First-principles data

* C10H9ClN2O4 (P21): DFT-HSE06 theoretical smallest direct gap 3.25 eV, theoretical band gap in the presence of spin-orbit coupling 3.24 eV
* Nb2PdIn (Pmma): DFT-r2SCAN Fermi-level density of states 0.53 per eV per atom
* La2RuAlO6 (R-3): r2SCAN+D3(BJ)-ATM average DOS within approximately ±0.2 eV of the Fermi level 0.425 states/eV per atom, spin polarization around the Fermi energy -99.84 %, max. atomic spin moment ms 0.647 Bohr magnetons
* TiMo2Al9 (Fmmm): DFT-PBEsol theoretical Eg 0.00 eV
* ordered GeTe0.75Se0.25(11-20) surface (R3m), terminated by a half layer of Te, with Ge beneath: r2SCAN+rVV10 tensile surface stress τ averaged over in-plane directions 0.1 N/m
* interface of La0.5Bi0.5InO3 with PbZrO3 on La0.5Bi0.5InO3(001): a dielectric-dependent hybrid + SOC (remark: this method failed a lab check: barrier for electrons) CBM of PbZrO3 relative to La0.5Bi0.5InO3 -0.173 eV
* P_Si at the Pt2Si(001)/Si(001) interface, 0.84 x 10^14 cm^-2: DFT-r2SCAN (remark: the contact is strongly strained; an idealized interface; this method failed its lab check) solute segregation energy ΔE_seg referenced to a bulk-like site in Si -0.27 eV, E(solute at interface) − E(solute in bulk Pt2Si) -1.12 eV
* thallous oxide (Tl2O) (R-3m), isolated sheet, layer count 2: PET-MAD-S 1.6+D3(BJ) (machine-learned potential) cleaving energy 0.35 J/m^2
* monoclinic carbon tetrabromide (C2/c), under an applied pressure of 4 GPa: r2SCAN+rVV10 theoretical Eg 2.65 eV
* LaMgIn6 (P4/mmm): DFT-r2SCAN elastic shear modulus 8.7 GPa, E-modulus 24.8 GPa, Poisson ratio (ν) 0.42, volumetric mass density 6.84 g/cc, B 48.9 GPa, universal elastic anisotropy (AU) 4.6
* MnN2Br2 (C2/m): r2SCAN+rVV10 N–N nearest-neighbor distance 1.09 Å, nearest-neighbour Mn–Br distance 2.68 Å
* Ir2ZnSn2 (P-3m1): DFT-r2SCAN theoretical Eg 0.00 eV